With DFT (PBEsol), we obtain for Zr2V2CN (space group P2/m) a volume of the conventional unit cell of 79.55 Å³ and a number of atoms in the cell of 6. Calculations on HoVGe (space group Pnma, no. 62) with DFT (PBE) yield a volume of the conventional unit cell (12 atoms) of 234.8 Å³ and a volume per atom of 19.57 Å³. With r2SCAN+U+rVV10, we obtain for RbAg2VBr6 (space group P1, no. 1) a volume of the conventional unit cell of 288.6 Å³, a number of formula units Z of 1 and a volume per atom of 28.86 Å³. Calculations on NaFeF3 (space group Pnma) with DFT (r2SCAN) yield a volume of the conventional unit cell of 240.6 Å³ and a number of formula units Z of 4. With r2SCAN+rVV10, we obtain for La3Bi5O8I4Br4 (space group Cmm2) a volume of the conventional unit cell of 1120 Å³ and a number of formula units Z of 2. With DFT (r2SCAN), we obtain for MgZn3S3Te (space group Pmn21, no. 31) a volume of the conventional unit cell of 358.9 Å³, a number of atoms in the cell of 16 and a volume per atom of 22.43 Å³. Calculations on wurtzite ZnSe (space group P63mc) with PBE+D3(BJ) yield a volume of the conventional unit cell of 90.75 Å³ and a number of atoms in the cell of 4. With DFT (PBEsol), we obtain for Nb3Sb (space group Pm-3n, no. 223) a volume of the conventional unit cell (8 atoms) of 143.4 Å³. Calculations on sodium orthosilicate (Na4SiO4) (space group P-1, no. 2) with DFT (r2SCAN) yield a volume of the conventional unit cell of 227.2 Å³ and a number of atoms in the cell of 18. Calculations on C28H18Cl6Cu2N2O16 (space group P-1, no. 2) with r2SCAN+rVV10 yield a volume of the conventional unit cell of 775.4 Å³ and a number of formula units Z of 1. With hybrid DFT (HSE06), we obtain for PbGe2S2Se (space group Cmc21, no. 36) a volume of the conventional unit cell (Z = 4) of 649.3 Å³ and a volume per atom of 27.05 Å³. With MACE-MPA-0+D3(BJ) (machine-learned potential), we obtain for Lu4S5O3 (space group Cm) a volume of the conventional unit cell (24 atoms) of 442.9 Å³.